{"formula": "rhombohedral AlAuPBr", "sg": "R3m, rhombohedral", "xc": "PBE+D3(BJ)", "volume of the unit cell (hexagonal axes, Z = 3) [Å³]": 241.5, "volume per atom [Å³]": 20.12}
{"formula": "tetragonal GaScAg2S4", "sg": "I-42m, tetragonal", "xc": "r2SCAN", "volume of the unit cell [Å³]": 364.7, "number of atoms in the cell": 16, "volume per atom [Å³]": 22.80}
{"formula": "tetragonal Fe2YB2", "sg": "I4/mmm, tetragonal", "xc": "PBEsol", "unit cell volume (Z = 2) [Å³]": 118.5}
{"formula": "orthorhombic Sn2CrHf", "sg": "Immm, orthorhombic", "xc": "r2SCAN", "volume of the unit cell [Å³]": 982.1, "number of formula units Z": 12}
{"formula": "tetragonal Al2InNi9", "sg": "P4/mmm, tetragonal", "xc": "r2SCAN", "volume of the conventional unit cell (Z = 1) [Å³]": 138.4}
{"formula": "orthorhombic Sc3MgSe", "sg": "Cmcm, orthorhombic", "xc": "PBEsol", "unit-cell volume (Z = 4) [Å³]": 457.9, "volume per atom [Å³]": 22.89}
{"formula": "tetragonal AlRhRu2", "sg": "P4/mmm, tetragonal", "xc": "PET-OMat-S (machine-learned potential)", "volume of the conventional unit cell [Å³]": 55.88, "number of formula units Z": 1}
{"formula": "tetragonal ZnYAlCa", "sg": "P4mm, tetragonal", "xc": "LDA", "cell volume V [Å³]": 89.41, "number of atoms in the cell": 4}
{"formula": "triclinic Ga3Fe4Ag5Se12", "sg": "P1, triclinic", "xc": "r2SCAN", "volume of the unit cell (48 atoms) [Å³]": 1165}
{"formula": "orthorhombic Al6TaTi", "sg": "Cmmm, orthorhombic", "xc": "PET-MAD-S 1.6 (machine-learned potential)", "unit cell volume (16 atoms) [Å³]": 249.5}
{"formula": "tetragonal Ba2Ge", "sg": "I4/mcm, tetragonal", "xc": "r2SCAN", "cell volume (12 atoms) [Å³]": 510.5, "volume per atom [Å³]": 42.54}
{"formula": "orthorhombic Ti2Zr4BSb2", "sg": "Amm2, orthorhombic", "xc": "r2SCAN", "unit-cell volume (Z = 2) [Å³]": 348.2}
{"formula": "orthorhombic Al4GaSbAs4", "sg": "Imm2, orthorhombic", "xc": "PBEsol", "unit-cell volume [Å³]": 480.3, "number of formula units Z": 2}
{"formula": "Th2S3-type Ti2O3", "sg": "Pnma", "xc": "MACE-MPA-0+D3(BJ) (machine-learned potential)", "cell volume V [Å³]": 177.9, "number of atoms in the cell": 20}
{"formula": "tetragonal TiZr2Sb", "sg": "I-4, tetragonal", "xc": "r2SCAN", "unit cell volume (32 atoms) [Å³]": 696.3}
{"formula": "SrBi2ZrO6", "sg": "R-3", "xc": "MACE-MPA-0 (machine-learned potential)", "volume of the unit cell (hexagonal axes, Z = 3) [Å³]": 506.6}